According to PBEsol, CaAl₂TiO₆ (#146) has a unit-cell volume (hexagonal axes) of 294.8 Å³ and a number of atoms in the cell of 30.

According to BEEF-vdW, LaAlO3 (Imma) has a unit cell volume (Z = 4) of 224.5 Å³ and a volume per atom of 11.22 Å³.

At the r2SCAN level, MnPd₁₂Cu₆ (#148) shows a unit cell volume (hexagonal axes, Z = 3) of 794.0 Å³.

At the WC level, Li2Cl3 (R-3c) shows a volume of the unit cell (hexagonal axes, Z = 6) of 566.3 Å³.

At the r2SCAN level, Ni₂AlSi (#194) shows a unit cell volume (Z = 2) of 95.92 Å³.

According to r2SCAN+rVV10, Ba₁₂InC₁₈H₄ (#12) has a cell volume V of 2972 Å³ and a number of atoms in the cell of 140.

According to PBEsol, CdHg2S3 (Imm2) has a unit cell volume (Z = 2) of 301.6 Å³.

At the PBE level, NiPtGeSi (Pm) shows a volume of the conventional unit cell (8 atoms) of 117.5 Å³.

According to r2SCAN, Cs3Mg2F7 (I4/mmm) has a unit cell volume of 403.7 Å³, a number of formula units Z of 2 and a volume per atom of 16.82 Å³.

At the r2SCANh level, Rh₂TeO₆ (#58) shows a unit cell volume (Z = 2) of 192.6 Å³.

According to HSE06, CrTiSi₃C₅ (#156) has a volume of the unit cell of 110.6 Å³ and a number of formula units Z of 1.

At the rev-vdW-DF2 level, Mo₃VS₇Te (#6) shows a unit cell volume of 222.3 Å³ and a number of atoms in the cell of 12.